Calculated properties

Crystal	Symmetry	Method	Remark	Result
Ni13Ir8B8	#225	r2SCAN meta-GGA	-	largest site-resolved magnetic moment 1.05 Bohr magnetons; magnetization 0.17 T; magnitude of the spin polarization at the Fermi level 43 %
LiVCl4	#13	r²SCAN+rVV10	the magnetic order is undecided	largest site-resolved magnetic moment 1.72 Bohr magnetons; magnetization 0.19 T; energy of the lowest non-ferromagnetic order relative to the ferromagnetic state 0.0 meV per magnetic atom
NiTh2Te6	#6	r2SCAN meta-GGA	-	largest site-resolved magnetic moment 0.43 Bohr magnetons; magnetization 0.00 T; magnitude of the spin polarization at the Fermi level 0.00 %; energy of the lowest non-ferromagnetic order relative to the ferromagnetic state -7 meV per magnetic atom
VSCl	P21/m	r²SCAN+rVV10	the magnetic order is undecided	largest site-resolved magnetic moment 1.72 Bohr magnetons; magnetization 0.39 T; energy of the lowest non-ferromagnetic order relative to the ferromagnetic state 0.0 meV per magnetic atom